DFT results

Calculations on kotulskite (PdTe) (#194) with r2SCAN meta-GGA yield a cell volume V (Z = 2) of 87.04 Å³.
With r²SCAN+U, we obtain for PrVO4 (#141) a cell volume V of 356.4 Å³ and a number of atoms in the cell of 24.
With DFT (PBEsol), we obtain for Ru2Co3Si10 (#166) a unit cell volume (hexagonal axes) of 602.2 Å³ and a number of atoms in the cell of 45.
Calculations on As2Se3 (#12) with PET-OMAD-S+D3(BJ) (machine-learned potential) yield a volume of the unit cell of 425.4 Å³ and a number of atoms in the cell of 20.
Calculations on Mo2PtP (#12) with r2SCAN meta-GGA yield a volume of the conventional unit cell (32 atoms) of 464.3 Å³.
With HSEsol, we obtain for ScNi4Ga (Cmmm) a volume of the conventional unit cell of 152.1 Å³ and a number of formula units Z of 2.
With DFT (PBEsol), we obtain for CsIBr2 (#166) a cell volume V (hexagonal axes) of 460.9 Å³, a number of formula units Z of 3 and a volume per atom of 38.41 Å³.
With r2SCAN meta-GGA, we obtain for ScMn4P2 (P42/mnm) a cell volume of 189.4 Å³ and a number of formula units Z of 2.
With r²SCAN+rVV10, we obtain for LiMg2BiTe (#160) a volume of the unit cell (hexagonal axes) of 433.9 Å³ and a number of atoms in the cell of 15.
Calculations on Na2ScSbS4 (#10) with r2SCAN meta-GGA yield a unit-cell volume of 171.8 Å³ and a number of atoms in the cell of 8.
Calculations on hexagonal GeO2 with r2SCAN meta-GGA yield a unit cell volume of 122.3 Å³ and a number of atoms in the cell of 9.
Calculations on Au5In (#155) with r2SCAN meta-GGA yield a conventional cell volume (hexagonal axes) of 325.1 Å³ and a number of atoms in the cell of 18.
Calculations on PtAu2 (#139) with r2SCAN meta-GGA yield a conventional cell volume of 100.2 Å³ and a number of atoms in the cell of 6.
With PET-OMat-S (machine-learned potential), we obtain for W5MoNi2 (#115) a unit-cell volume of 119.0 Å³, a number of formula units Z of 1 and a volume per atom of 14.87 Å³.
With MACE-MPA-0 (machine-learned potential), we obtain for Zr6Ni2Li3CuAl6 (#174) a unit cell volume (Z = 1) of 299.2 Å³.
Calculations on Au (#225) with r2SCAN meta-GGA yield a unit cell volume (4 atoms) of 70.13 Å³.
With DFT (PBE), we obtain for cubic Cu2S a volume of the conventional unit cell (Z = 4) of 173.5 Å³.
With PET-OMat-S (machine-learned potential), we obtain for K3Ca2SbO6 (#70) a volume of the unit cell of 1483 Å³ and a number of formula units Z of 8.
Calculations on body-centered cubic Ta with DFT (PBEsol) yield a cell volume of 35.47 Å³, a number of atoms in the cell of 2 and a volume per atom of 17.73 Å³.
Calculations on ordered Mg0.5Cd0.5Sb2 (#5) with r²SCAN+rVV10 yield a unit cell volume of 1117 Å³ and a number of atoms in the cell of 36.
Calculations on 211 MAX phase Ta2AlC with rMS-RPBEl yield a unit cell volume (8 atoms) of 114.5 Å³.
Calculations on rock-salt InSe (#225) with DFT (PBEsol) yield a unit cell volume (8 atoms) of 195.4 Å³ and a volume per atom of 24.42 Å³.
With r2SCAN meta-GGA, we obtain for CuRuO3 (#161) a unit cell volume (hexagonal axes, Z = 6) of 306.6 Å³.
Calculations on Nb5B2P (#140) with r2SCAN meta-GGA yield a unit cell volume (Z = 4) of 443.8 Å³.